Formula & Space group & Case & Theory & Distance from Pt to its farthest first-shell neighbor [Å] & ε⊥ (normal to the (010) plane) [%] \\
\hline
Pt7Ni4 & P-1, No. 2 & -1% biaxial strain in the (010) plane & PBEsol & 2.777 & 1.091 \\